r2SCAN+rVV10 run on amorphous Ba/Ti-doped Ta₂O₅ (17 cation % Ba and 7 cation % Ti) (remark: a learned potential made the glass) finished: dens. = 7.217 g/cm^3, Young modulus = 90.170 GPa, average cation coordination number = 6.255, average bond distance = 2.170 Å, energy of formation = -3.137 eV atom⁻¹